First-principles data

## Ca$_{5}$Si$_{2}$Bi (space group I4/mcm, #140)
DFT (r2SCAN) results
elastic stiffness C11: 90.1 GPa
elastic stiffness C12: 21.9 GPa
elastic stiffness C13: 23.3 GPa
elastic stiffness C33: 64.7 GPa
elastic stiffness C44: 34.8 GPa
elastic stiffness C66: 38.0 GPa

## C$_{4}$H$_{8}$CdCl$_{2}$N$_{8}$ (space group P2$_{1}$/c, #14)
r²SCAN+rVV10 results
elastic stiffness C46: -4.9 GPa

## MgCoNiIn (space group F-43m)
DFT (r2SCAN) results
elastic stiffness C11: 155 GPa
elastic stiffness C12: 84.4 GPa
elastic stiffness C44: 92.8 GPa

## MgZr5Sb3 (space group P63/mcm)
DFT (r2SCAN) results
elastic stiffness C11: 206 GPa
elastic stiffness C12: 71.9 GPa
elastic stiffness C13: 50.8 GPa
elastic stiffness C33: 234 GPa
elastic stiffness C44: 47.6 GPa